First-principles data

HSE06 gives SrGa2P2 (R-3m) an optical dielectric constant of 10.1, an index of refraction of 3.18, a refractive index anisotropy (Δn) of 0.092, a normal-incidence reflectance below the band gap of 0.272 and a high-frequency polarizability α_∞ of 20.1 Å³ per formula unit.

r²SCAN predicts that Ruddlesden-Popper Ca₄Ti₃O₁₀ has a distance to the convex hull of 7 meV per atom, an E_coh per atom of 6.40 eV/atom and a mass per unit volume of 3.88 g cm⁻³.

r²SCAN predicts that TaNbCrMn (F-43m) has a Ta 5d electron count per atom (filled states) of 4.0, a Ta 5d-band center vs. E_F (occupied states) of -2.30 eV, a Nb 4d electron count per atom (filled states) of 4.3, a Nb 4d-band center vs. E_F (occupied states) of -2.39 eV, a Cr 3d electron count per atom (filled states) of 5.2 and a Cr 3d-band center vs. E_F (occupied states) of -1.50 eV.

r2SCAN+rVV10 with HSE06 band edges gives a substitutional Fe impurity at the Zn site in ZnMoTeO₆ (P2₁2₁2) a zero-phonon line for hole capture in charge state 0 of 2.61 eV, a Franck–Condon shift for hole capture at charge 0 of 0.68 eV, a mean energy of the phonons coupled to hole capture by a centre of charge 0 of 69 meV, a lower-bound Huang-Rhys factor for capture of a hole by the defect with charge 0 of 9.8, a classical hole capture barrier (q = 0) of 1.39 eV and a PL band maximum ħω_max for radiative capture of a VBM hole in charge state 0 of 1.93 eV.

r2SCAN with HSE06 band edges gives a substitutional Ni impurity at the Ag site in Ag₃NSeO₃ (R3c) a (+/0) charge transition level above the VBM of 1.37 eV and a (+/0) charge transition level below the CBM of 0.48 eV.

r²SCAN gives antiperovskite Co₃SnC a Re(ε) at 633 nm of 6.9 and an ε_2 at 633 nm of 11.

HISS predicts that NiAs-type RhBi has a minimum optical phonon frequency ω_min at the Γ point (imaginary modes negative) of 109.6 cm-1.

HSE06 gives TiNiPd₂ (P4/mmm) (P = 9 GPa) a volume per atom of 13.1 Å3/atom.

r²SCAN gives MgMnPd6 (P4/mmm) a largest sphere-integrated spin magnetic moment of 4.16 μB.

r2SCAN+rVV10 with HSE06 band edges predicts that P4mm BaTiO3(100) on F-43m CdS(110) has a valence band offset of BaTiO₃ with respect to CdS of -1.43 eV and a conduction band offset of BaTiO₃ with respect to CdS of -0.259 eV.

r²SCAN gives HgP2 (Pna21) a Fröhlich-model mass m* of valence-band holes of 0.67 m_0 and a m_e* (Fröhlich model) of 0.19 m_0.

HSE06 gives C₁₅H₁₃Br₂ClN₂O₃ (P-1) a computed minimum direct energy gap of 3.08 eV and a computed E_g (with SOC) of 3.02 eV.

r²SCAN gives LuThPt₂ (Amm2) a plasma frequency of 4.39 eV, a square root of the mean-square Fermi velocity of 4.90 ×10⁵ m/s, a ρλ of 13.6 ×10⁻¹⁶ Ω m², a lowest free-carrier plasma energy of 3.51 eV, an ω_p,max of 5.03 eV and a ρλ product along the best axis of 10.6 ×10⁻¹⁶ Ω m².

HSE06 predicts that a substitutional Ru impurity at the Ti site in a-TiO (atomic ratio Ti:O = 33.3:66.7) (mean across sites) (remark: this method failed its lab check; a learned potential made the glass) has an effective Hubbard correlation energy U of the defect in the +1 charge state of 0.79 eV, an effective Hubbard correlation energy U of the defect in the 0 charge state of 0.70 eV and an effective Hubbard correlation energy U of the defect in the -1 charge state of 0.65 eV.

r²SCAN gives Pd₇Te (Fm-3m) a Re(ε) at 633 nm of -10 and an ε_2 at 633 nm of 24.

PBEsol gives Na₂BePbP₂ (P3m1) (remark: doubtful: the gap is so narrow that the bands may be inverted) an electron effective mass m* of 0.40 m_0.